Compound  Symmetry  Method  Result
Nb3SiS6  P6322  r2SCAN meta-GGA  cell volume V 364.2 Å³; number of atoms in the cell 20
Mn4Ta2O9  P-3c1  r2SCAN+U  cell volume V (30 atoms) 352.2 Å³
NaBr3  R-3m  r2SCAN meta-GGA  cell volume V (hexagonal axes, 12 atoms) 423.2 Å³
MgIn2Ga  I4/mcm  r2SCAN meta-GGA  cell volume V 728.6 Å³; number of atoms in the cell 32; volume per atom 22.77 Å³
K2BeGeTe4  I-4  DFT-LDA  cell volume V (Z = 2) 495.0 Å³
TiMoPtAl  Pmmm  DFT (PBEsol)  cell volume V 58.91 Å³; number of atoms in the cell 4; volume per atom 14.73 Å³
Cd3HgS4  R3m  Stillinger-Weber (force field)  cell volume V (hexagonal axes) 597.8 Å³; number of atoms in the cell 24; volume per atom 24.91 Å³
K2MgF4  I4/mmm  HSE06 hybrid DFT  cell volume V 210.6 Å³; number of atoms in the cell 14
NaZr2V3O12  R-3c  r2SCAN meta-GGA  cell volume V (hexagonal axes, Z = 6) 1746 Å³
SnSi4CGe4  Imm2  DFT (PBE)  cell volume V 412.7 Å³; number of formula units Z 2
NaAg3ZrSe3S  R3m  Hartree-Fock  cell volume V (hexagonal axes) 925.7 Å³; number of atoms in the cell 27
PdHfO3  R-3  DFT (PBE)  cell volume V (hexagonal axes, 30 atoms) 385.9 Å³
HfCrTiN3  Imm2  SevenNet-0 (machine-learned potential)  cell volume V 122.5 Å³; number of formula units Z 2
lead zirconate titanate 50/50  P4/mmm  revTPSS  cell volume V 134.4 Å³; number of atoms in the cell 10
Mo2ZrTi2N5  C2/m  PET-OMAD-S (machine-learned potential)  cell volume V 201.9 Å³; number of atoms in the cell 20; volume per atom 10.10 Å³
Na6PbO5  I4mm  PET-OMAD-S+D3(BJ) (machine-learned potential)  cell volume V 321.2 Å³; number of formula units Z 2
Mn10Fe10B19  P1  r2SCAN meta-GGA  cell volume V (39 atoms) 327.2 Å³
SrPtN  P42/mmc  r2SCAN meta-GGA  cell volume V 112.7 Å³; number of formula units Z 2
Mg2Ir5AlB2  P4/mbm  r2SCAN meta-GGA  cell volume V (20 atoms) 256.8 Å³
TaNbC  P3m1  DFT (PBEsol)  cell volume V 41.09 Å³; number of atoms in the cell 3; volume per atom 13.70 Å³
Ca3Zn3S5Se  P3m1  r2SCAN meta-GGA  cell volume V 305.4 Å³; number of atoms in the cell 12
SrSc4Zn5  P4/mmm  SevenNet-0 (machine-learned potential)  cell volume V 209.1 Å³; number of formula units Z 1
Sc3In2GaN6  C2  DFT (PBE)  cell volume V (Z = 2) 283.0 Å³; volume per atom 11.79 Å³
potassium chloropalladite  P4/mmm  revPBE  cell volume V 230.1 Å³; number of formula units Z 1